Simulation summary

## AlAgSeTe (space group Cc)
MACE-MPA-0 (machine-learned potential) results
E_f: -0.50 eV per atom

## Zn4NiPt5 (space group P4/mmm)
r2SCAN results
E_f: -0.48 eV per atom

## Rh2ZnSiS6 (space group P21)
r2SCAN+rVV10 results
E_f: -0.71 eV per atom

## Pt2SrSb2 (space group P4/nmm)
PET-MAD-S 1.6 (machine-learned potential) results
E_f: -0.84 eV per atom

## Sn3GaZr5 (space group P63/mcm)
r2SCAN results
E_f: -0.72 eV per atom

## CdPbSTe (space group R3m)
AM05 results
remark: doubtful: it includes the strain energy of another functional's geometry
E_f: -0.39 eV per atom

## CsZn4Sb3 (space group P4/mmm)
r2SCAN+rVV10 results
E_f: -0.23 eV per atom

## AcYNa2S4 (space group P2/m)
r2SCAN+rVV10 results
E_f: -2.10 eV per atom

## wurtzite CdSe (space group P63mc)
r2SCAN+rVV10 results
E_f: -0.73 eV per atom
measured: formation enthalpy = -136.6 kJ/mol (α, 298.15 K, emf)

## NpTl4Te4 (space group C2/m)
r2SCAN+rVV10 results
E_f: -0.61 eV per atom

## Sc3Cu3Sb4 (space group I-43d)
r2SCAN results
E_f: -0.62 eV per atom

## Cs3Nd2BiSe6 (space group C2/m)
r2SCAN+rVV10 results
E_f: -1.66 eV per atom

## Ir3Si (space group I4/mcm)
PBEsol results
E_f: -0.41 eV per atom
measured: formation enthalpy = -36.7 kcal/mol (298 K)

## InCuTeS (space group I212121)
r2SCAN+rVV10 results
E_f: -0.44 eV per atom

## SrTl2O4 (space group Pnma)
r2SCAN results
E_f: -1.49 eV per atom

## ZrCuCsTeSe2 (space group Cmcm)
r2SCAN+rVV10 results
E_f: -1.20 eV per atom